DFT results

r2SCAN+rVV10 predicts that KSr3N8 (P4/mmm) has a largest local moment of 0.25 μ_B, a saturation magnetic polarisation Js of 0.04 T and an abs(P(EF)) of 1 %.